| Compound | Symmetry | Functional | Result |
|---|---|---|---|
| AsBaCaMgSb | #36 | r²SCAN+rVV10 | effective hole mass along the crystallographic c axis 0.20 m_e; m_h* (∥ b) 0.73 m_e; hole mass along the a-axis 1.3 m_e |
| Ba3Bi2F12 | #1 | r²SCAN | hole effective mass m_h* at 7° from the (100) normal 5.7 m_e; hole effective mass m_h* at 2° from [010] 13 m_e |
| C14H10Br2Cu2N4 | #15 | r²SCAN+rVV10 | m* of holes at 2° from the c-axis 10 m_e |
| SrCaMo2O8 | I-4m2 | r²SCAN | in-plane (ab) hole effective mass 5.4 m_e; effective hole mass along the crystallographic c axis 9.3 m_e |
| C4H5N3S | #14 | r²SCAN+rVV10 | m* of holes at 2° from the c-axis 3.6 m_e; m_h* (∥ b) 7.3 m_e; hole effective mass m_h* at 2° from the (100) normal 18 m_e |
| C2H6CuISe | #14 | r²SCAN+rVV10 | m* of holes at 2° from the c-axis 1.8 m_e; hole effective mass m_h* at 2° from the (100) normal 3.0 m_e; m_h* (∥ b) 8.6 m_e |
| AgAlF6Sr | #163 | r²SCAN | in-plane (ab) hole effective mass 9.9 m_e; effective hole mass along the crystallographic c axis 10 m_e |